Computed values

Calculations on CaS₆Ta₃ [No. 193] with r2SCAN yield a nearest neighbours (Ta–S) of 2.47 Å and a nearest neighbours (Ca–S) of 2.80 Å.
Calculations on the (110) surface of In2GeTe [I-42d] (ending in In over GeTe) with r²SCAN+rVV10 yield a tensile surface stress averaged over directions of 0.5 N/m.
With PBEsol+DMFT, we obtain for MnRuBi3 [Cmmm] a largest lasting moment of a d shell in the paramagnet of 3.997 μB and a largest instantaneous moment of a d shell of 4.070 μB.
Calculations on Nb2B3 [Imm2] (on the lattice of W2B3) with PBEsol+DMFT yield a largest lasting moment of a d shell in the paramagnet of 0.104 μB, a largest instantaneous moment of a d shell of 1.683 μB and a mass enhancement of the quasiparticles of 1.060.
Calculations on Al₄AuZn [No. 123] with r2SCAN yield a volume of 18 Å³/atom.
Calculations on Sr2Pd3ZnSn4 [P-4m2] with r2SCAN yield a quadrupole coupling size (Zn) of 3.28 MHz and a highest NQR line (Zn) of 0.984 MHz.
Calculations on Co₂In₃Ni₆Pd [No. 156] with PBEsol yield a density of 9.842 g/cm³, a mean distance to the nearest neighbour of 2.495 Å, a lattice constant a of 4.164 Å, a lattice constant c of 10.35 Å and a mean distance from the Co site to its 14 nearest neighbours of 2.729 Å.
With r2SCAN, we obtain for F₈Ga₂InLi [No. 147] a volume of 15 Å³/atom.
With r2SCAN, we obtain for Mg3Pd [P63/mmc] an energy of formation of -0.4 eV/atom.
Calculations on As₂LiNaSi [No. 12] with r2SCAN yield a volume of 21 Å³/atom.
Calculations on Al₃LaZn [No. 119] with r2SCAN yield an electrons per atom (filled shells, Al 3p) of 2.4 and a band centre from the Fermi level (filled shells, Al 3p) of -3.24 eV.
With HSE06, we obtain for AlSiO3 [P-31m] a computed band gap of 6.8 eV.